crystal, space group, functional, result
orthorhombic Cs₂SrCdBiAs, Pbam, HSE06 with spin-orbit coupling, HSE06 spin-splitting energy ΔE at the CBM 0.000 meV; bandgap calculated using HSE06 with SOC 0.21 eV; valence-band-edge spin splitting calculated with HSE06 0.000 meV; HSE06 k-linear spin-splitting coefficient at the VBM 0.00 eV Å; linear spin-splitting coefficient at the conduction band minimum (HSE06) 0.00 eV Å; difference between the minimum direct gap and the fundamental gap (HSE06+SOC) 0.00 eV
Cs4Ba3Bi(CO3)4SeF3, Pm, HSE06 with spin-orbit coupling, HSE06 spin-splitting energy ΔE at the CBM 924 meV; linear spin-splitting coefficient at the conduction band minimum (HSE06) 8.86 eV Å; Rashba-like share of the spin pattern at the bottom of the conduction band (HSE06 hybrid functional) 51 %; fraction of the CBM spin texture along a single axis (HSE06) 100 %; overall proportion of CBM spin polarization along one axis from HSE06 100 %; valley splitting at the valence band maximum (HSE06) 0.000 meV